orthorhombic K2BaCdAs2 (Pmc21, No. 26)
functional: r²SCAN+rVV10
calculated least direct gap: 0.52 eV

orthorhombic potassium tetrachlorogallate (KGaCl4) (Pnna, No. 52)
functional: r²SCAN and r²SCAN+rVV10
highest polar longitudinal frequency: 397 cm-1

Lu2HfIr3 (P4/mmm)
functional: r2SCAN
interband ε2 (3 eV): 10
interband ε2 (5 eV): 15

cubic BaCaZnIn (F-43m, No. 216)
functional: r2SCAN
absorption of a small sphere in water (400 to 700 nm): 29 μm²/μm³
absorption of a small sphere in water (700 to 1350 nm): 7.2 μm²/μm³

Y2Ru5Al9 (I4/mmm)
functional: r2SCAN
field gradient Vzz (Y): 12.9 ×10²¹ V/m²
field gradient's asymmetry (Y): 0.81

trigonal In2Ga2As3Sb (P3m1, No. 156), +1% (0001) biaxial strain
functional: PET-OMat-S (machine-learned potential)
lowest optical phonon at the zone centre (negative if imaginary): 31.18 cm⁻¹

tetragonal FePdAgAu (P4mm, No. 99)
functional: r2SCAN
site moments (Fe): 3.31 μB
site moments (Pd): 0.26 μB
site moments (Au): 0.03 μB

clinopyroxene CaZnGe2O6 (C2/c), (11-1) surface, ending in Ge over O, from the bulk band edges
functional: HSE06
surface ionization energy: 8.01 eV